First-principles data

With PBEsol, we obtain for intermetallic CuPdAg4 (Pmmm, orthorhombic) (remark: without LO-TO splitting) a highest zone-center phonon of 200 cm-1.
With HSE06, we obtain for a (1 1 -1)-oriented Rb4P2S6·6H2O surface (P21/c, monoclinic) (terminated by 4 H (out of RbS2H4) over O, O (out of RbO), Rb, Rb (out of RbO), RbS2 (out of RbS2H4) and H, from the bulk band edges) a surface electron affinity of 0.3 eV.
With r2SCAN, we obtain for the neutral V_Se defect in BaSiB2Se6 (P1, triclinic) (under Se-rich growth conditions, 1a site at x = 0.13, y = 0.32, z = 0.55) a unrelaxed formation energy of 3.06 eV and a change of net moment of 0.0 μB.
With r2SCAN with HSE06 band edges, we obtain for the O_i defect in Cd2B2O5 (cadmium pyroborate) (P-1, triclinic) a transition level above valence band (+1/0) of 0.94 eV, a transition level below conduction band (+1/0) of 3.42 eV, a transition level above valence band (0/-1) of 1.95 eV, a transition level below conduction band (0/-1) of 2.41 eV, a transition level above valence band (-1/-2) of 1.96 eV and a transition level below conduction band (-1/-2) of 2.40 eV.